[HSE06] Li2MnS2 (space group #139): calculated band gap = 2.74 eV
[r2SCAN+rVV10] GeSbAsSe5 (space group C2/m): calculated band gap = 0.37 eV
[HSE06] RbSbSr (space group #194), on the lattice of KSrSb: calculated band gap = 1.10 eV
[HSE06+D3] InSeBr (space group P3m1): calculated band gap = 2.61 eV
[r2SCAN-L] AuMgSc (space group #189): calculated band gap = 0.00 eV
[HSE06] Al6AsP5 (space group #156): calculated band gap = 1.99 eV
[GW (G₀W₀@r2SCAN)] HfMo2O8 (space group #164): calculated band gap = 5.60 eV
[HSE06] Ca2PtSb2 (space group C2/m): calculated band gap = 0.00 eV
[r²SCAN] Al12Co (space group #204): calculated band gap = 0.00 eV
[GLLB-SC] HgS4Zn3 (space group #156), -1% biaxial strain in the (0001) plane: calculated band gap = 1.83 eV
[GGA-PBEsol] Au3GaSe2Te2 (space group #42), 1 + 1 superlattice: calculated band gap = 0.00 eV
[r2SCAN+rVV10] S2Ti (space group #194): calculated band gap = 0.00 eV [experimental value: S2Ti (C6 (CdI2 type), P-3m1): optical gap 0.7 eV (298 K, near-stoichiometric, slightly Ti-rich)]
[HSE06] GeSc3Te2 (space group #71), on the lattice of Sc3SiTe2: calculated band gap = 0.00 eV
[rVV10] V3PtN (space group Pm-3m): calculated band gap = 0.00 eV
[HISS] Cs2H4Mg (space group #139), +2.4% biaxial strain in the (100) plane: calculated band gap = 4.33 eV
[HSE06] Al2Te5Zn2 (space group #5): calculated band gap = 2.52 eV